BaZnSnAs (#139) by phonons alone in PBEsol, at 300 K, with spin-orbit coupling => phonon-limited resistivity at 300 K, with spin-orbit coupling 36.04 μΩ cm, mean free path of electrons at 300 K, with spin-orbit coupling 6.5 nm